| compound | space group | method | result |
|---|---|---|---|
| Ca<sub>3</sub>GeSe<sub>2</sub>S<sub>2</sub> | Cmc2<sub>1</sub>, No. 36 | r2SCAN+rVV10 | unit cell volume 777.0 Å³; number of atoms in the cell 32 |
| Cr<sub>3</sub>W<sub>3</sub>Os<sub>2</sub>S<sub>8</sub> (chromium tungsten osmium sulfide) | P1, No. 1 | DFT-r2SCAN | cell volume (Z = 1) 239.8 Å³ |
| ordered InP<sub>0.5</sub>As<sub>0.5</sub> | P3m1, No. 156 | PET-OMat-S+D3(BJ) (machine-learned potential) | unit cell volume (4 atoms) 108.2 Å³ |
| Mo<sub>2</sub>SiB<sub>2</sub> | Cmcm, No. 63 | DFT-r2SCAN | volume of the unit cell 227.8 Å³; number of formula units Z 4 |
| Hf-Cr-Ga compound HfCr<sub>5</sub>Ga<sub>2</sub> | P-4m2, No. 115 | SOGGA11 | conventional cell volume 112.9 Å³; number of formula units Z 1 |
| Cu6SnWSe4S4 | Imm2 | DFT-PBEsol | volume of the conventional unit cell 656.9 Å³; number of formula units Z 2; volume per atom 20.53 Å³ |
| SnSb<sub>2</sub>Se<sub>2</sub>Te<sub>2</sub> | R-3m, No. 166 | DFT (LDA) | conventional cell volume (hexagonal axes) 574.9 Å³; number of atoms in the cell 21 |
| NaNbMoB6 | R3m | DFT-r2SCAN | cell volume V (hexagonal axes, 27 atoms) 244.6 Å³ |
| Ti-W-Sn compound TiWSn<sub>6</sub> | C2/m, No. 12 | PET-OMat-S (machine-learned potential) | unit cell volume (16 atoms) 364.5 Å³ |
| Y3InN | Pm-3m | DFT-PBEsol | volume of the unit cell 108.0 Å³; number of atoms in the cell 5 |
| MgTi5Ni6 | Immm | DFT-r2SCAN | unit cell volume 325.3 Å³; number of atoms in the cell 24 |
| Ag-La-Cu-Ga compound AgLaCuGa<sub>2</sub> | I-4m2, No. 119 | DFT-r2SCAN | unit cell volume (10 atoms) 198.1 Å³ |
| ruthenium monosilicide | Pnma, No. 62 | DFT-r2SCAN | cell volume V (Z = 4) 107.4 Å³; volume per atom 13.43 Å³ |
| Co<sub>3</sub>Ir<sub>2</sub>Si<sub>5</sub> (cobalt iridium silicide) | P4/mmm, No. 123 | DFT-PBEsol | volume of the unit cell (10 atoms) 114.9 Å³; volume per atom 11.49 Å³ |
| CdI2-type germanium diiodide | - | rev-vdW-DF2 | conventional cell volume (Z = 1) 107.6 Å³ |
| 51R-SiC | R3m | MACE-MPA-0+D3(BJ) (machine-learned potential) | unit cell volume (hexagonal axes, Z = 51) 1056 Å³ |
| magnesium zirconate | R32, No. 155 | DFT-PBEsol | volume of the unit cell (hexagonal axes) 370.6 Å³; number of atoms in the cell 30 |
| SnIn<sub>4</sub>Se<sub>7</sub> (tin indium selenide) | P-3m1, No. 164 | r2SCAN+rVV10 | cell volume V (Z = 1) 308.8 Å³; volume per atom 25.74 Å³ |
| Ba-In-Sn compound Ba<sub>2</sub>In<sub>6</sub>Sn<sub>3</sub> | P-62m, No. 189 | DFT-r2SCAN | unit-cell volume 347.8 Å³; number of formula units Z 1 |
| Mn<sub>2</sub>SiN<sub>3</sub> | Cc, No. 9 | DFT-r2SCAN | unit cell volume (24 atoms) 258.5 Å³; volume per atom 10.77 Å³ |
| SrCuInS<sub>3</sub> (strontium copper indium sulfide) | Cmcm, No. 63 | DFT-PBEsol | cell volume V (Z = 4) 484.1 Å³ |
| TaAl3 | P4/mmm | DFT-PBEsol | volume of the unit cell 65.73 Å³; number of formula units Z 1; volume per atom 16.43 Å³ |
| ordered Cd<sub>0.75</sub>Hg<sub>0.25</sub>S | P-43m, No. 215 | PET-MAD-S 1.6 (machine-learned potential) | unit cell volume 204.7 Å³; number of atoms in the cell 8 |
| LiOH | P4/nmm | MACE-MPA-0+D3(BJ) (machine-learned potential) | unit cell volume 53.22 Å³; number of atoms in the cell 6 |
| Na<sub>6</sub>Li<sub>2</sub>HfO<sub>6</sub> (sodium lithium hafnium oxide) | P1, No. 1 | SevenNet-0 (machine-learned potential) | unit cell volume 187.4 Å³; number of atoms in the cell 15 |
| PrRu3C2 | P6/mmm | CHGNet 0.3.0 (machine-learned potential) | unit cell volume (6 atoms) 78.78 Å³; volume per atom 13.13 Å³ |
| Au-Al compound AuAl | P6<sub>3</sub>/mcm, No. 193 | DFT-r2SCAN | unit cell volume 225.3 Å³; number of atoms in the cell 12 |
| Hf-Ta-Mn-Ru compound Hf<sub>4</sub>Ta<sub>4</sub>Mn<sub>3</sub>Ru<sub>5</sub> | P-43m, No. 215 | DFT-PBEsol | volume of the conventional unit cell (16 atoms) 246.5 Å³ |
| Cs<sub>7</sub>Bi<sub>5</sub>Sb<sub>6</sub> (cesium bismuth antimonide) | R-3m, No. 166 | r2SCAN+rVV10 | cell volume (hexagonal axes) 2145 Å³; number of formula units Z 3 |
| ScGaAl<sub>2</sub>N<sub>4</sub> (scandium gallium aluminum nitride) | Pm, No. 6 | PET-OMat-S (machine-learned potential) | volume of the conventional unit cell 95.05 Å³; number of formula units Z 1 |
| V<sub>2</sub>P<sub>3</sub>O<sub>10</sub> | P2<sub>1</sub>/m, No. 11 | r2SCANh | conventional cell volume 346.2 Å³; number of formula units Z 2 |
| Ba<sub>2</sub>RhNbO<sub>6</sub> (barium rhodium niobium oxide) | Fm-3m, No. 225 | DFT-r2SCAN | cell volume (Z = 4) 531.2 Å³; volume per atom 13.28 Å³ |